Within GGA-PBEsol, RuCo [Pmm2, no. 25] is found to have a volume of the unit cell (Z = 3) of 70.59 Å³ and a volume per atom of 11.76 Å³.

Within r²SCAN+rVV10, antimony trifluoride [P4/nmm, no. 129] is found to have a volume of the unit cell of 179.2 Å³ and a number of atoms in the cell of 8.

Within MACE-MPA-0 (machine-learned potential), Nb2Co3Ag [R-3m] is found to have a volume of the unit cell (hexagonal axes) of 253.1 Å³ and a number of atoms in the cell of 18.

Within GGA-PBEsol, Ni₄PdCo₂ [R3m, no. 160] is found to have a volume of the unit cell (hexagonal axes, 21 atoms) of 233.7 Å³.

ZrV2N3 [P4/nmm] was studied in r²SCAN+SOC, where its volume of the unit cell (12 atoms) equals 120.3 Å³ and its volume per atom equals 10.03 Å³.

Ca₃Al₃GeTaO₁₂ [Ia3̄, no. 206] was studied in HSE, where its volume of the unit cell (Z = 8) equals 1829 Å³.

Within r²SCAN, TlMg₂SbN₄ [Pmn2₁, no. 31] is found to have a volume of the unit cell (16 atoms) of 229.8 Å³.

Within r²SCAN, Fe₄CaSr₃O₁₂ [Amm2, no. 38] is found to have a volume of the unit cell of 441.2 Å³ and a number of atoms in the cell of 40.

Within rMS-RPBEl, TiAu₂F₆ [P3̄1m, no. 162] is found to have a volume of the unit cell (9 atoms) of 133.8 Å³ and a volume per atom of 14.87 Å³.

Al₂AuAgO₄ [P6̄m2, no. 187] was studied in r²SCAN, where its volume of the unit cell equals 88.56 Å³ and its number of formula units Z equals 1.

NbSeI₃ [C2/c, no. 15] was studied in r²SCAN+rVV10, where its volume of the unit cell equals 1352 Å³ and its number of formula units Z equals 8.

BeTc₂B [Amm2, no. 38] was studied in r²SCAN, where its volume of the unit cell equals 81.36 Å³, its number of atoms in the cell equals 8 and its volume per atom equals 10.17 Å³.